Calculated properties

| formula | symmetry | method | result |
|---|---|---|---|
| Li2MgPb3 | P4/mmm | r2SCAN | conventional cell volume (12 atoms) 280.9 Å³ |
| FeCr₂PtO₆ | Cmmm | PBE+U | unit cell volume 222.8 Å³; number of atoms in the cell 20; volume per atom 11.14 Å³ |
| Zr₂Sn₂S₇Se | P3m1 | r2SCAN+D3(BJ) | unit cell volume 279.8 Å³; number of formula units Z 1 |
| Bi2Ga4O9 | Pbam | r2SCANh | cell volume V (30 atoms) 387.9 Å³ |
| PdPtAgIn | I4/mmm | r2SCAN | volume of the conventional unit cell 268.4 Å³; number of formula units Z 4 |
| MgAgCuIn | F-43m | LDA | volume of the unit cell 261.5 Å³; number of formula units Z 4 |
| NbTa₅Mo₆ | Immm | PET-OMat-S (machine-learned potential) | unit cell volume (Z = 2) 404.7 Å³; volume per atom 16.86 Å³ |
| Ni₇MnO₈ | Fm-3m | r2SCANh | unit cell volume (64 atoms) 589.4 Å³; volume per atom 9.210 Å³ |